Computed values

## Ba2Sr2Ca3 [P-1]
r2SCAN results
cell volume V (7 atoms): 367.7 Å³
volume per atom: 52.53 Å³

## Cd2AgSc [No. 225]
HSE06 results
cell volume V (Z = 4): 320.6 Å³

## NbTaP2 [No. 7]
PBEsol results
cell volume V: 124.0 Å³
number of formula units Z: 2

## Sn4Mn4Sm3 [No. 71]
PBE results
cell volume V: 500.1 Å³
number of atoms in the cell: 22
volume per atom: 22.73 Å³

## AlMg2Ca2LiN4 [No. 14]
r2SCAN results
cell volume V: 490.8 Å³
number of formula units Z: 4

## InScYN3 [No. 107]
PBE results
cell volume V (12 atoms): 158.1 Å³

## Pb5TeSe4 [No. 2]
PET-OMAD-S (machine-learned potential) results
cell volume V: 293.9 Å³
number of formula units Z: 1

## Zr2Fe [I4/mcm]
PET-OMAD-S (machine-learned potential) results
cell volume V (Z = 4): 215.2 Å³

## ψ-In2Au3
PET-MAD-S 1.6 (machine-learned potential) results
cell volume V (Z = 1): 106.6 Å³

## Al6Co17Ta2Ti6Si [No. 225]
r2SCAN results
cell volume V: 1573 Å³
number of atoms in the cell: 128

## Al2NiTh [No. 51]
PBEsol results
cell volume V: 147.4 Å³
number of atoms in the cell: 8
volume per atom: 18.42 Å³

## CH7F5N6O2S [No. 2]
CHGNet 0.3.0+D3(BJ) (machine-learned potential) results
remark: doubtful: it relaxed to a cell whose proportions differ from the given one's by over 8%
cell volume V (Z = 2): 427.1 Å³

## Ga2Ru [No. 70]
LDA results
cell volume V (24 atoms): 325.3 Å³

## bixbyite In2O3 [Ia-3]
SevenNet-l3i5 (machine-learned potential) results
cell volume V (80 atoms): 1093 Å³

## Pr2(C2O4)3·6H2O [No. 14]
r2SCAN+rVV10 results
cell volume V (76 atoms): 788.9 Å³

## chalcopyrite GaInSb2
r2SCAN results
cell volume V (16 atoms): 509.8 Å³

## Ag2Sc2C [No. 166]
PBEsol results
cell volume V (hexagonal axes, 15 atoms): 251.1 Å³

## TiBa2O4 [No. 139]
WC results
cell volume V: 211.4 Å³
number of formula units Z: 2
volume per atom: 15.10 Å³

## TiRb2Br4I2 [No. 12]
PET-OMat-S (machine-learned potential) results
cell volume V (18 atoms): 698.9 Å³
volume per atom: 38.83 Å³

## LaGaTe3 [P3m1]
PBE+D3(BJ) results
cell volume V: 172.4 Å³
number of formula units Z: 1

## Tc4Al6La6Sr9O35 [No. 71]
r2SCAN results
cell volume V (Z = 2): 1500 Å³

## TlBO3 [No. 167]
HSE06 results
cell volume V (hexagonal axes): 342.9 Å³
number of formula units Z: 6
volume per atom: 11.43 Å³

## ZrYF7 [No. 63]
r2SCAN results
cell volume V (Z = 4): 631.1 Å³
volume per atom: 17.53 Å³

## InMnNi2 [No. 131]
PBE results
cell volume V (Z = 4): 225.2 Å³
volume per atom: 14.08 Å³